Computed values

compound, symmetry, theory, "calculated conduction band minimum relative to the small hole polaron level, with any spin-orbit correction to Eg [eV]"
Ba3Mo2O9, R-3c, "derived from HSE06, and from the study of self-trapping (r2SCAN, with the carrier's self-interaction removed), with any spin-orbit correction", 2.09
CsNO2, P3_121, "derived from HSE06, and from the study of self-trapping (r2SCAN, with the carrier's self-interaction removed), with any spin-orbit correction", 1.45